Simulation summary

| compound | symmetry | method | magnetic moment [μB per formula unit] |
|---|---|---|---|
| Hg₃Te₂Br₂ | I2₁3 | r²SCAN+D4 | 0.00 |